Within SevenNet-0 (machine-learned potential), TiTa2Mo6 (P-31m) is found to have a cell volume V (9 atoms) of 148.4 Å³.
Within HSEsol, BaZnOTe (Cmcm) is found to have a cell volume V (16 atoms) of 363.4 Å³ and a volume per atom of 22.71 Å³.
Within GGA-PBE, ScAgO3 (P63cm) is found to have a cell volume V (30 atoms) of 379.6 Å³ and a volume per atom of 12.65 Å³.
Within r²SCAN, OsSbP (P21/c) is found to have a cell volume V (12 atoms) of 216.4 Å³.